With PBE+U, we obtain for V₂Ta₂CaO₁₁ (R-3m) a conventional cell volume (hexagonal axes, 48 atoms) of 713.8 Å³. With PBEsol, we obtain for TaSi4C5 (R3m) a unit cell volume (hexagonal axes, 30 atoms) of 332.1 Å³. Calculations on scheelite-type YAsO4 (I41/a) with PBEsol yield a volume of the conventional unit cell of 278.0 Å³, a number of atoms in the cell of 24 and a volume per atom of 11.58 Å³. Calculations on B₃AlPSb₃ (R3m) with PET-OMAD-S (machine-learned potential) yield a volume of the conventional unit cell (hexagonal axes) of 440.0 Å³ and a number of formula units Z of 3. With r2SCAN, we obtain for GeWO4 (I41/a) a volume of the conventional unit cell (Z = 4) of 234.2 Å³. Calculations on Tb₃CeSe₆ (R3) with r2SCAN yield a volume of the unit cell (hexagonal axes) of 898.2 Å³ and a number of atoms in the cell of 30. With r2SCAN, we obtain for Ni₂ScCaSi₄ (Amm2) a conventional cell volume (Z = 2) of 250.6 Å³. Calculations on Ga₂TlNaTe₃ (C2/m) with r²SCAN+rVV10 yield a volume of the unit cell of 869.7 Å³ and a number of atoms in the cell of 28. Calculations on C (R-3m) with LDA yield a unit cell volume (hexagonal axes) of 106.0 Å³ and a number of atoms in the cell of 12. With PBEsol, we obtain for rutile MgF2 (P42/mnm) a unit cell volume of 65.37 Å³ and a number of formula units Z of 2. Calculations on CaSnN2 (Pna21) with r2SCAN yield a unit cell volume of 263.8 Å³ and a number of atoms in the cell of 16. With PBE, we obtain for hexagonal close-packed metallic lithium a volume of the unit cell (2 atoms) of 40.29 Å³. With r2SCAN, we obtain for MnCl3 (Fddd) a cell volume V of 1547 Å³ and a number of formula units Z of 16. With r²SCAN+rVV10, we obtain for DySi₃O (P-3m1) a unit cell volume of 546.0 Å³, a number of formula units Z of 6 and a volume per atom of 18.20 Å³. With rev-vdW-DF2, we obtain for Ge2AsTe2 (R3m) a unit cell volume (hexagonal axes) of 789.0 Å³ and a number of atoms in the cell of 30. Calculations on ordered Mg₀.₅Zn₀.₅O (R-3m) with PET-OMat-S (machine-learned potential) yield a unit cell volume (hexagonal axes) of 238.3 Å³ and a number of atoms in the cell of 24. With PBEsol, we obtain for Mn₃TaTi₂ (P4/mmm) a cell volume V of 78.62 Å³ and a number of formula units Z of 1. With r2SCAN, we obtain for TaNF (I4/mmm) a volume of the unit cell of 323.8 Å³ and a number of atoms in the cell of 24. With r2SCAN, we obtain for HP-clinoenstatite magnesium metasilicate a volume of the conventional unit cell (Z = 8) of 403.8 Å³ and a volume per atom of 10.09 Å³. Calculations on BaZnSe₂O₆ (P2₁/c) with r2SCAN yield a unit-cell volume of 655.2 Å³ and a number of formula units Z of 4. With r²SCAN+rVV10, we obtain for PbFBr (Cmcm) a unit-cell volume of 317.7 Å³ and a number of atoms in the cell of 12. With PET-MAD-S 1.6 (machine-learned potential), we obtain for Rh₄VMg₃ (R-3m) a cell volume (hexagonal axes, Z = 3) of 342.4 Å³. Calculations on Ti3Ga (I4/mmm) with HSE06 yield a volume of the unit cell (Z = 2) of 129.9 Å³. Calculations on TlCs₂H₃F₆ (C2/m) with WC yield a unit cell volume (24 atoms) of 511.5 Å³. With r2SCAN, we obtain for Mo₃NiSe₈ (R-3) (remark: doubtful) a volume of the unit cell (hexagonal axes) of 718.7 Å³, a number of formula units Z of 3 and a volume per atom of 19.96 Å³. Calculations on Ga₂BN₂P (Imm2) with r2SCAN yield a unit cell volume (12 atoms) of 139.6 Å³. Calculations on Zn₄VSc (F-43m) with r2SCAN yield a volume of the unit cell (Z = 4) of 367.4 Å³. Calculations on defect chalcopyrite CdAl2S4 (I-4) with r²SCANh yield a unit cell volume (Z = 2) of 317.2 Å³. With r2SCAN, we obtain for Ga₃CuHf₃ (C2/m) a unit cell volume of 486.6 Å³ and a number of atoms in the cell of 28. With r²SCAN+rVV10, we obtain for InBeKI₄ (P2₁/m) a unit-cell volume of 515.5 Å³ and a number of formula units Z of 2. Calculations on PtGeSi (F-43m) with LDA yield a unit-cell volume of 197.8 Å³ and a number of formula units Z of 4. With r2SCAN, we obtain for SeO₃ (selenium(VI) oxide) (Pnna) a volume of the conventional unit cell of 167.1 Å³ and a number of formula units Z of 4.